Calculated properties

When Y3Se [P-6m2, No. 187] is calculated with r2SCAN+rVV10, the Y 4d projected DOS at the Fermi level (states/eV per Y atom) is 0.77 and the Se 4p projected DOS at the Fermi level (states/eV per Se atom) is 0.055.
When δ-TaN [Fm-3m, No. 225] is calculated with B3LYP, the a-axis lattice constant is 4.428 Å. Experimentally, TaN (Fm-3m) has a = 4.33 Å (cubic).
We ran r²SCAN on LiHoS2 [R-3m, No. 166] and found that its ΔE_f is -2.13 eV per atom.
When YAP (YAlO3) is calculated with vdW-DF-cx, the orientation-averaged shear modulus G is 124 GPa, the Young's modulus (isotropic average) is 308 GPa, the isotropic transverse contraction ratio is 0.247, the C11 is 328 GPa and the C12 is 135 GPa.